DFT results

zinc-blende HPd / phonons alone in r2SCAN, at 300 K / mean free path of electrons at 300 K in r2SCAN: 12.8 nm
tetragonal As₂Co₂Cs (I4/mmm, tetragonal) / phonons alone in r2SCAN, at 300 K / mean free path of electrons at 300 K in r2SCAN: 12.1 nm
trigonal K₇RbSnZn (P3m1, trigonal) / phonons alone in r2SCAN, at 300 K / mean free path of electrons at 300 K in r2SCAN: 47.0 nm
trigonal AuCaCsHg₃ (P3m1, trigonal) / phonons alone in r2SCAN, at 300 K / mean free path of electrons at 300 K in r2SCAN: 4.4 nm
AuCu3-type Pd₃Y / phonons alone in r2SCAN, at 300 K / mean free path of electrons at 300 K in r2SCAN: 26.4 nm
LiHfSiAs (P4/nmm) / phonons alone in r2SCAN, at 300 K / mean free path of electrons at 300 K in r2SCAN: 18.0 nm
cubic OsSi (Pm-3m, cubic) / phonons alone in r2SCAN, at 300 K / mean free path of electrons at 300 K in r2SCAN: 38.5 nm
hexagonal B₃Ru₂ (P6₃/mmc, hexagonal) / phonons alone in r2SCAN, at 300 K / mean free path of electrons at 300 K in r2SCAN: 31.2 nm